DFT results

La4Cu3MoO12 (P21/m), (001) surface, ending in O over La2MoO5
functional: r2SCAN
E_surf: 0.74 J/m^2

cubic ZrS₂ (zirconium(IV) sulfide) (Fd3̄m), (001) slab, 10.3 Å slab
functional: LDA
remark: doubtful: it includes the strain energy of another functional's geometry
E_surf: 0.66 J/m^2

(112̄0)-oriented rhombohedral KBiSe₂ surface (R3m), 8.4 Å slab
functional: MACE-MPA-0 (machine-learned potential)
E_surf: 0.29 J/m^2

(110)-oriented monoclinic Ca₂Cr₃O₈ surface (C2/m), 15.3 Å slab
functional: PET-OMat-S (machine-learned potential)
E_surf: 0.75 J/m^2

(100)-oriented monoclinic Pt₇Sn₃ surface (C2/m), 15.2 Å slab
functional: PBEsol
E_surf: 1.07 J/m^2

Ba2HgF6 (P-3m1), (21-31) surface
functional: r2SCAN
remark: perhaps lowered by a distortion
E_surf: 0.40 J/m^2

(110)-oriented monoclinic ZrSi₂O₆ surface (C2/c)
functional: r2SCAN
E_surf: 0.96 J/m^2

(111)-oriented orthorhombic YZrNi₂ surface (Amm2), non-spin-polarized
functional: PBEsol
E_surf: 1.45 J/m^2